compound & symmetry & case & theory & remark & result \\
\hline
AuFeI4 & I-4 & - & rev-vdW-DF2 & not the ground state & mean density of states in a window of roughly ±0.2 eV centred on EF 0.336 states/eV per atom; near-EF spin polarization -5.26 %; largest local magnetic moment (spin contribution) 3.439 μ_B \\
Zr5Ru3 & P4/mmm & -2.25% uniaxial strain along [110], other dimensions held & DFT-PBEsol & - & mean density of states in a window of roughly ±0.2 eV centred on EF 0.689 states/eV per atom; strain energy Es 7.484 meV/atom; uniaxial stress (+ tensile, − compressive) -6.006 GPa \\
Hf2V3Pt & R-3m & +1.5% uniaxial strain along [0001] & HSEsol+SOC & - & mean density of states in a window of roughly ±0.2 eV centred on EF 0.561 states/eV per atom; strain energy Es 2.733 meV/atom; uniaxial stress (+ tensile, − compressive) 3.884 GPa \\
MnFe2Co4Pd2 & P3m1 & - & MS0 & - & mean density of states in a window of roughly ±0.2 eV centred on EF 0.686 states/eV per atom; near-EF spin polarization -41.65 %; largest local magnetic moment (spin contribution) 3.072 μ_B \\
TiNb2 & Cmcm & - & DFT-PBEsol & - & mean density of states in a window of roughly ±0.2 eV centred on EF 1.532 states/eV per atom \\
Ti3In & I4/mmm & +1% uniaxial strain along [001] & DFT (LDA) & - & mean density of states in a window of roughly ±0.2 eV centred on EF 0.948 states/eV per atom; ⟨vF⟩ 2.509 10⁵ m/s; strain energy Es 0.368 meV/atom; uniaxial stress (+ tensile, − compressive) 1.301 GPa \\
WCo3 & P-6m2 & - & r²SCAN+SOC & - & mean density of states in a window of roughly ±0.2 eV centred on EF 0.927 states/eV per atom; largest local magnetic moment (spin contribution) 1.898 μ_B; magnitude of the largest atomic orbital magnetic moment 0.110 μ_B \\
WZrS2Se2 & P3m1 & - & BEEF-vdW & - & mean density of states in a window of roughly ±0.2 eV centred on EF 0.273 states/eV per atom \\
Ag2NiAu & P4/mmm & at 4.5 GPa & DFT-HSE06 & doubtful: the average over energy may be far from the value at the Fermi level itself, and can even change the other way & mean density of states in a window of roughly ±0.2 eV centred on EF 0.324 states/eV per atom \\
Tl2CrF6 & P-3m1 & - & PBEsol+SOC & - & mean density of states in a window of roughly ±0.2 eV centred on EF 0.766 states/eV per atom; largest local magnetic moment (spin contribution) 1.943 μ_B; magnitude of the largest atomic orbital magnetic moment 0.090 μ_B \\
Sr2RuAgSi2 & P-4m2 & - & mBEEF & - & mean density of states in a window of roughly ±0.2 eV centred on EF 0.446 states/eV per atom \\
TaGe2 & Fddd & - & DFT (LDA) & - & mean density of states in a window of roughly ±0.2 eV centred on EF 0.339 states/eV per atom \\